Computed values

With r²SCAN, we obtain for Na2Ru2O7 [C2/m] an effective mass of holes at 5° to the a-axis of 3.3 m_e, a hole effective mass along b of 12 m_e and an effective hole mass along a direction tilted 5° from the normal to the a–b plane of 16 m_e. With BEEF-vdW, we obtain for BiZrSc [#139] a D(E) averaged from about 0.4 eV below to about 0.4 eV above E_F of 0.986 states/eV per atom.